Simulation summary

| Compound | Space group | Theory | Result |
|---|---|---|---|
| Eu<sub>2</sub>Mn<sub>9</sub>Ru<sub>3</sub>As<sub>7</sub> | P-6 | PBE+U | unit-cell volume (21 atoms) 315.0 Å³ |
| CuHgInTe<sub>3</sub> | Cm | HSE06 | unit-cell volume 385.1 Å³; number of formula units Z 2; volume per atom 32.09 Å³ |
| Er | P63/mmc | optB88-vdW | unit-cell volume 59.76 Å³; number of atoms in the cell 2 |
| Rh<sub>3</sub>P<sub>3</sub>I<sub>5</sub>Cl | P31m | HSE06+D3(BJ) | unit-cell volume (Z = 1) 281.8 Å³ |
| melilite-type Ba<sub>2</sub>MgGe<sub>2</sub>O<sub>7</sub> | - | r2SCAN | unit-cell volume (24 atoms) 391.3 Å³ |
| C<sub>4</sub>H<sub>4</sub>I<sub>2</sub>HgN<sub>2</sub> | C2/c | r²SCAN+D3(BJ) | unit-cell volume (Z = 4) 872.7 Å³ |
| Sr<sub>4</sub>Mg<sub>2</sub>RuO<sub>4</sub> | I4/mmm | r²SCAN+rVV10 | unit-cell volume (22 atoms) 372.2 Å³ |
| Li<sub>2</sub>PdAl | F-43m | r2SCAN | unit-cell volume (Z = 4) 222.6 Å³; volume per atom 13.91 Å³ |
| ZrNi<sub>2</sub>Si<sub>2</sub> | Fmmm | LDA | unit-cell volume (Z = 4) 262.2 Å³ |
| Sr<sub>3</sub>Mg<sub>2</sub>Ag<sub>2</sub>As<sub>4</sub> | P-3m1 | PBEsol | unit-cell volume 268.6 Å³; number of atoms in the cell 11 |
| BaCuSn | C2/m | PBEsol | unit-cell volume (12 atoms) 340.1 Å³ |
| hilgardite-type Pb<sub>2</sub>B<sub>5</sub>O<sub>9</sub>I | - | r2SCAN | unit-cell volume (Z = 4) 890.1 Å³ |